Calculated properties

Within r2SCAN with HSE06 band edges, Zr3N4 (Pnma) is found to have a p-type doping limit above the VBM of 0.73 eV and an n-type Fermi-level limit below the conduction band edge of -0.24 eV.